Calculated properties

According to r2SCAN, Pt2YSi2 (space group P4/nmm, tetragonal) has an energy above hull (E_hull) of 0.0 meV per atom, a cohesive energy of 6.13 eV per atom, a total DOS at the Fermi energy of 0.44 per eV per atom, an unenhanced Sommerfeld coefficient γ of 5.20 mJ/(mol K²), a ρ of 10.37 g/cc and a formation enthalpy with spin-orbit coupling of -1.157 eV per atom. At the r2SCAN level, PtPd3 (space group I4/mmm, tetragonal) shows an energy above hull (E_hull) of 4 meV per atom, a cohesive energy of 4.52 eV per atom, a total DOS at the Fermi energy of 1.17 per eV per atom, an unenhanced Sommerfeld coefficient γ of 11.04 mJ/(mol K²), a ρ of 14.2 g/cc and a formation enthalpy with spin-orbit coupling of -0.026 eV per atom. According to r2SCAN, AgBrF (space group C2/c, monoclinic) has an energy above hull (E_hull) of 20 meV per atom, a cohesive energy of 2.50 eV per atom, a total DOS at the Fermi energy of 0.32 per eV per atom, an unenhanced Sommerfeld coefficient γ of 2.22 mJ/(mol K²) and a ρ of 5.21 g/cc. At the r2SCAN level, V2Ti2C3 (space group C2/m, monoclinic) shows an energy above hull (E_hull) of 0.0 meV per atom, a cohesive energy of 6.75 eV per atom, a total DOS at the Fermi energy of 0.38 per eV per atom, an unenhanced Sommerfeld coefficient γ of 6.23 mJ/(mol K²) and a ρ of 5.14 g/cc. According to r2SCAN, PtRuMnTa (space group Pmmm, orthorhombic) has an energy above hull (E_hull) of 86 meV per atom, a cohesive energy of 6.30 eV per atom, a total DOS at the Fermi energy of 0.52 per eV per atom, an unenhanced Sommerfeld coefficient γ of 4.88 mJ/(mol K²), a ρ of 14.76 g/cc and a formation enthalpy with spin-orbit coupling of -0.510 eV per atom. At the r2SCAN level, Sn2Rh2Sr (space group I4/mmm, tetragonal) shows an energy above hull (E_hull) of 7 meV per atom, a cohesive energy of 4.51 eV per atom, a total DOS at the Fermi energy of 0.33 per eV per atom, an unenhanced Sommerfeld coefficient γ of 3.90 mJ/(mol K²), a ρ of 7.77 g/cc and a formation enthalpy with spin-orbit coupling of -0.670 eV per atom. At the r2SCAN level, Ni5Cu (space group P4/mmm) shows an energy above hull (E_hull) of 24 meV per atom, a cohesive energy of 4.50 eV per atom, a total DOS at the Fermi energy of 1.13 per eV per atom, an unenhanced Sommerfeld coefficient γ of 15.90 mJ/(mol K²) and a ρ of 9.28 g/cc. According to r2SCAN, PdFe2Sc6 (space group Immm, orthorhombic) has an energy above hull (E_hull) of 84 meV per atom, a cohesive energy of 4.37 eV per atom, a total DOS at the Fermi energy of 0.92 per eV per atom, an unenhanced Sommerfeld coefficient γ of 19.53 mJ/(mol K²) and a ρ of 4.56 g/cc. According to r2SCAN, Al3Ga4ZnLa2 (space group P-4m2, tetragonal) has an energy above hull (E_hull) of 34 meV per atom, a cohesive energy of 3.68 eV per atom, a total DOS at the Fermi energy of 0.28 per eV per atom, an unenhanced Sommerfeld coefficient γ of 6.7 mJ/(mol K²) and a ρ of 5.74 g/cc. At the r2SCAN level, Cu8Pt3 (space group C2/m, monoclinic) shows an energy above hull (E_hull) of 16 meV per atom, a cohesive energy of 4.53 eV per atom, a total DOS at the Fermi energy of 0.30 per eV per atom, an unenhanced Sommerfeld coefficient γ of 7.7 mJ/(mol K²), a ρ of 13.08 g/cc and a formation enthalpy with spin-orbit coupling of -0.134 eV per atom. At the r2SCAN level, Ga11La3 (space group Immm, orthorhombic) shows an energy above hull (E_hull) of 32 meV per atom, a cohesive energy of 3.64 eV per atom, a total DOS at the Fermi energy of 0.27 per eV per atom, an unenhanced Sommerfeld coefficient γ of 8.8 mJ/(mol K²) and a ρ of 6.82 g/cc. According to r2SCAN, RhO2 (space group Pa-3, cubic) has an energy above hull (E_hull) of 56 meV per atom, a cohesive energy of 4.61 eV per atom, a total DOS at the Fermi energy of 0.33 per eV per atom, an unenhanced Sommerfeld coefficient γ of 2.37 mJ/(mol K²) and a ρ of 7.89 g/cc. Experiment gives RhO2 (P42/mnm) a density of 7.2 g/cm³. At the r2SCAN+rVV10 level, Ca5Sb4 (space group Cmce, orthorhombic) shows an energy above hull (E_hull) of 0.0 meV per atom, a cohesive energy of 3.66 eV per atom, a total DOS at the Fermi energy of 0.05 per eV per atom, an unenhanced Sommerfeld coefficient γ of 1.17 mJ/(mol K²), a ρ of 4.19 g/cc and a formation enthalpy with spin-orbit coupling of -1.191 eV per atom. According to r2SCAN+rVV10, La3Te4 (space group I-43d, cubic) has an energy above hull (E_hull) of 1 meV per atom, a cohesive energy of 5.11 eV per atom, a total DOS at the Fermi energy of 0.89 per eV per atom, an unenhanced Sommerfeld coefficient γ of 14.63 mJ/(mol K²), a ρ of 6.84 g/cc and a formation enthalpy with spin-orbit coupling of -1.864 eV per atom. At the r2SCAN level, In3Au2MgCa2 (space group Cm, monoclinic) shows an energy above hull (E_hull) of 22 meV per atom, a cohesive energy of 3.13 eV per atom, a total DOS at the Fermi energy of 0.34 per eV per atom, an unenhanced Sommerfeld coefficient γ of 6.40 mJ/(mol K²), a ρ of 7.43 g/cc and a formation enthalpy with spin-orbit coupling of -0.657 eV per atom. At the r2SCAN level, GaCoY (space group Pnma, orthorhombic) shows an energy above hull (E_hull) of 52 meV per atom, a cohesive energy of 4.35 eV per atom, a total DOS at the Fermi energy of 0.59 per eV per atom, an unenhanced Sommerfeld coefficient γ of 4.17 mJ/(mol K²) and a ρ of 6.62 g/cc. According to r2SCAN+rVV10, Ba2CePaP4 (space group P2/m) has an energy above hull (E_hull) of 1 meV per atom, a cohesive energy of 5.19 eV per atom, a total DOS at the Fermi energy of 0.50 per eV per atom, an unenhanced Sommerfeld coefficient γ of 9.36 mJ/(mol K²), a ρ of 5.59 g/cc and a formation enthalpy with spin-orbit coupling of -1.469 eV per atom. At the r2SCAN level, Ba4SrAu5 (space group P4/mmm) shows an energy above hull (E_hull) of 35 meV per atom, a cohesive energy of 3.47 eV per atom, a total DOS at the Fermi energy of 0.78 per eV per atom, an unenhanced Sommerfeld coefficient γ of 18.3 mJ/(mol K²), a ρ of 8.73 g/cc and a formation enthalpy with spin-orbit coupling of -0.749 eV per atom. According to r2SCAN, GaZrSc2C (space group P4/mmm, tetragonal) has an energy above hull (E_hull) of 41 meV per atom, a cohesive energy of 5.58 eV per atom, a total DOS at the Fermi energy of 0.37 per eV per atom, an unenhanced Sommerfeld coefficient γ of 4.40 mJ/(mol K²) and a ρ of 4.89 g/cc. At the r2SCAN level, YCo2As2 (space group P4/nmm) shows an energy above hull (E_hull) of 116 meV per atom, a cohesive energy of 4.56 eV per atom, a total DOS at the Fermi energy of 0.46 per eV per atom, an unenhanced Sommerfeld coefficient γ of 5.45 mJ/(mol K²) and a ρ of 7.65 g/cc. According to r2SCAN, Pt7La3B2 (space group R-3m, rhombohedral) has an energy above hull (E_hull) of 70 meV per atom, a cohesive energy of 6.29 eV per atom, a total DOS at the Fermi energy of 0.37 per eV per atom, an unenhanced Sommerfeld coefficient γ of 10.6 mJ/(mol K²), a ρ of 14.33 g/cc and a formation enthalpy with spin-orbit coupling of -0.945 eV per atom. According to r2SCAN+rVV10, Sr3Pt2Sb3 (space group Cmcm) has an energy above hull (E_hull) of 30 meV per atom, a cohesive energy of 4.37 eV per atom, a total DOS at the Fermi energy of 0.28 per eV per atom, an unenhanced Sommerfeld coefficient γ of 5.28 mJ/(mol K²), a ρ of 7.99 g/cc and a formation enthalpy with spin-orbit coupling of -1.042 eV per atom. According to r2SCAN, Rh2Ni5Fe4 (space group P-1, triclinic) has an energy above hull (E_hull) of 94 meV per atom, a cohesive energy of 4.88 eV per atom, a total DOS at the Fermi energy of 0.71 per eV per atom, an unenhanced Sommerfeld coefficient γ of 18.4 mJ/(mol K²) and a ρ of 9.24 g/cc. At the r2SCAN+rVV10 level, BiAuLa (space group P63/mmc, hexagonal) shows an energy above hull (E_hull) of 30 meV per atom, a cohesive energy of 4.48 eV per atom, a total DOS at the Fermi energy of 0.04 per eV per atom, an unenhanced Sommerfeld coefficient γ of 0.30 mJ/(mol K²), a ρ of 10.74 g/cc and a formation enthalpy with spin-orbit coupling of -0.937 eV per atom. According to r2SCAN, AgPtBa3 (space group Cmmm, orthorhombic) has an energy above hull (E_hull) of 66 meV per atom, a cohesive energy of 3.41 eV per atom, a total DOS at the Fermi energy of 0.54 per eV per atom, an unenhanced Sommerfeld coefficient γ of 6.35 mJ/(mol K²), a ρ of 5.83 g/cc and a formation enthalpy with spin-orbit coupling of -0.445 eV per atom. According to r2SCAN+rVV10, Ta2WSe6 (space group C2/m) has an energy above hull (E_hull) of 61 meV per atom, a cohesive energy of 5.36 eV per atom, a total DOS at the Fermi energy of 0.28 per eV per atom, an unenhanced Sommerfeld coefficient γ of 5.94 mJ/(mol K²), a ρ of 8.55 g/cc and a formation enthalpy with spin-orbit coupling of -0.763 eV per atom. At the r2SCAN level, In11PtCe3 (space group P4/mmm, tetragonal) shows an energy above hull (E_hull) of 0.0 meV per atom, a cohesive energy of 3.51 eV per atom, a total DOS at the Fermi energy of 0.56 per eV per atom, an unenhanced Sommerfeld coefficient γ of 19.7 mJ/(mol K²) and a ρ of 8.29 g/cc. Measurements on it find a Sommerfeld coefficient of 1210 mJ/(mol K²) (single crystal, normal state, heavy fermion, specific heat). According to r2SCAN, Sn4AgPt2 (space group R-3m, rhombohedral) has an energy above hull (E_hull) of 16 meV per atom, a cohesive energy of 4.26 eV per atom, a total DOS at the Fermi energy of 0.34 per eV per atom, an unenhanced Sommerfeld coefficient γ of 5.67 mJ/(mol K²), a ρ of 10.39 g/cc and a formation enthalpy with spin-orbit coupling of -0.346 eV per atom. According to r2SCAN+rVV10, SnBi (space group C2/m) has an energy above hull (E_hull) of 90 meV per atom, a cohesive energy of 2.92 eV per atom, a total DOS at the Fermi energy of 0.47 per eV per atom, an unenhanced Sommerfeld coefficient γ of 2.24 mJ/(mol K²), a ρ of 8.95 g/cc and a formation enthalpy with spin-orbit coupling of 0.100 eV per atom. At the r2SCAN level, HfAg (space group P4/nmm) shows an energy above hull (E_hull) of 0.0 meV per atom, a cohesive energy of 4.73 eV per atom, a total DOS at the Fermi energy of 0.53 per eV per atom, an unenhanced Sommerfeld coefficient γ of 2.52 mJ/(mol K²), a ρ of 12.31 g/cc and a formation enthalpy with spin-orbit coupling of -0.111 eV per atom. According to r2SCAN, Mo2Nb4Ge3C3 (space group C2/c, monoclinic) has an energy above hull (E_hull) of 45 meV per atom, a cohesive energy of 6.39 eV per atom, a total DOS at the Fermi energy of 0.51 per eV per atom, an unenhanced Sommerfeld coefficient γ of 14.5 mJ/(mol K²) and a ρ of 8.11 g/cc. According to r2SCAN, Au3Ag2Sb (space group Cmmm, orthorhombic) has an energy above hull (E_hull) of 87 meV per atom, a cohesive energy of 3.08 eV per atom, a total DOS at the Fermi energy of 0.27 per eV per atom, an unenhanced Sommerfeld coefficient γ of 3.78 mJ/(mol K²), a ρ of 13.73 g/cc and a formation enthalpy with spin-orbit coupling of 0.027 eV per atom.